DFT results

PET-MAD-S 1.6 (machine-learned potential) run on GaAl3As4 (Cm) finished: unit cell volume = 366.8 Å³, number of formula units Z = 2, volume per atom = 22.93 Å³